Computed values

Task: estimate the HSE03 result for FeCu2Al4 in I4/mmm, No. 139.
Answer: unit cell volume (Z = 2) 193.4 Å³

Q: What does PBE+U give for Rb2Mn3O7 in P-421m, No. 113?
A: The unit cell volume is 445.9 Å³, the number of atoms in the cell is 24 and the volume per atom is 18.58 Å³.